We ran r²SCAN on CaGaO(BO3) (Ccc2) and found that its flatness of the crystal's equilibrium form is 1.7, its dominant facet family's share of the equilibrium crystal shape (ECS) area is 45 %, its weighted surface energy γ̄ (Wulff shape) is 0.68 J/m^2 and its E_f of a 5 nm nanoparticle is -2.621 eV per atom.
When thallium fluorosilicate (Fm-3m) is calculated with r²SCAN, the flatness of the crystal's equilibrium form is 1, the elongation of the equilibrium crystal habit is 1 and the E_f of a 5 nm nanoparticle is -2.855 eV per atom.